Computed values

crystal, space group, theory, remark, heat of formation [eV atom⁻¹], lab value
Hf3 Se6 Ta1 Te2, P2/m, HSE06+D3(BJ), -, -1.22, -
Ca1 Ir2 V2, I4/mmm, r2SCAN, -, -0.51, -
Ga4 Mg7, P-6m2, r2SCAN, -, -0.14, -
Se1 Ta3, Pm-3n, r2SCAN+SOC, -, 0.03, -
Ag9 Cr2 Ti1, P4/mmm, optPBE-vdW, doubtful: it includes the strain energy of another functional's geometry, 0.25, -
ferroelectric LiTaO3, -, r2SCAN+D3(BJ)-ATM, -, -2.97, "formation enthalpy = -1419.2 kJ/mol (hexagonal, 298 K)"
Al4 Cd1 Mg1 O8, F-43m, RPA@r2SCAN, -, -3.05, -
Pd1 Te4, Pmna, r2SCAN+rVV10, -, -0.14, -
beta-YF3, -, r2SCAN0, -, -4.61, formation enthalpy = -1718 kJ/mol (orthorhombic)
Ga3 In1 La2 Zn4, P-4m2, r2SCAN, -, -0.56, -
Al1 Zr2, Cmcm, r2SCAN, -, -0.34, -
Ni3 Si2 Y1, P6_3/mmc, r2SCAN, -, -0.74, -